Formula, Space group, Method, Reflectance (450 nm) [%], Reflectance (550 nm) [%], Reflectance (633 nm) [%], Reflectance (650 nm) [%]
Sc8As3Te4Se, R-3m, r2SCAN meta-GGA, 29, 30, 30, 30
SrCu9Si2, I4_1/amd, r2SCAN meta-GGA, 53, 51, 64, 67
Mg4ZnGa, R-3m, r2SCAN meta-GGA, 73, 51, 32, 47
Y3CuS, Pnma, r2SCAN meta-GGA, 32, 44, 51, 52
ordered LaGa0.5Al1.5, Fmmm, r2SCAN meta-GGA, 50, 47, 46, 46
Pd8GeP2, C2/m, r2SCAN meta-GGA, 47, 54, 55, 56
BaLaNi2Sb2, P-3m1, r2SCAN+rVV10, 28, 29, 43, 45
Sr2GaSi3, Fmmm, r2SCAN meta-GGA, 35, 27, 28, 33
Ta2RhAu, I4/mmm, r2SCAN meta-GGA, 50, 60, 64, 65
Zr2Se, C2/m, r2SCAN meta-GGA, 40, 46, 50, 51
SrCuBi2, P4/nmm, r2SCAN+rVV10, 35, 31, 54, 57
Y5HfRh6, Immm, r2SCAN meta-GGA, 32, 43, 52, 54
Hf3Pd2Zn, P4mm, r2SCAN meta-GGA, 49, 49, 52, 52
IrCuAu, P4/nmm, r2SCAN meta-GGA, 66, 70, 70, 71
Sc2MgRh5Si2, P4/mbm, r2SCAN meta-GGA, 41, 52, 59, 60
YScCu, Pnma, r2SCAN meta-GGA, 48, 50, 53, 53
PdSb4, P2_1/c, r2SCAN+rVV10, 55, 55, 57, 57
Mg5Zn2In, I4/mcm, r2SCAN meta-GGA, 84, 83, 83, 84
Ca4Au2N, I4/mmm, r2SCAN meta-GGA, 24, 50, 35, 43
LaPdSn3, Cmmm, r2SCAN meta-GGA, 51, 53, 56, 57
Sc8CTe4Se3, R-3m, r2SCAN meta-GGA, 27, 25, 32, 34
Mg4PtZn2, R-3m, r2SCAN meta-GGA, 72, 74, 73, 72
MgPd2Si, Cmcm, r2SCAN meta-GGA, 52, 57, 61, 61
LaCoSi2, R-3m, r2SCAN meta-GGA, 42, 45, 39, 39
Ba2Pt5Si4, C2/m, r2SCAN meta-GGA, 39, 42, 45, 45
LaAg2Ga, Amm2, r2SCAN meta-GGA, 53, 62, 60, 59
Ag3As, Pm-3m, r2SCAN meta-GGA, 42, 59, 56, 55
Ba2AgZn3In4, P-4m2, r2SCAN meta-GGA, 55, 54, 57, 58
Ag5PTe2S4, Amm2, r2SCAN meta-GGA, 30, 31, 35, 35
AuIn2Ga2, P4/mbm, r2SCAN meta-GGA, 82, 82, 81, 81
Y2Zn7Ga, P-4m2, r2SCAN meta-GGA, 48, 49, 49, 53
LaZrAl4, F-43m, r2SCAN meta-GGA, 62, 58, 60, 59